Computed values

| formula | symmetry | case | functional | strain along the (001) plane normal [%] |
|---|---|---|---|---|
| ZrGeO4 (zirconium germanate) | I41/a, No. 88 | (001) plane strained biaxially by -0.5% | DFT (r2SCAN) | 0.443 |
| Ta3Pd2 | I4/mmm, No. 139 | (001) plane strained biaxially by -1% | DFT (r2SCAN) | 1.312 |
| Cu2CrGeSe4 | I-42m, No. 121 | (001) plane strained biaxially by -3% | DFT-PBEsol | 4.955 |
| Ti8NbVCo2 | I4/mmm, No. 139 | (001) plane strained biaxially by +2% | DFT-PBEsol | -2.244 |
| InGaAl2N4 | I-42m, No. 121 | (001) plane strained biaxially by -2.4% | DFT (r2SCAN) | 2.685 |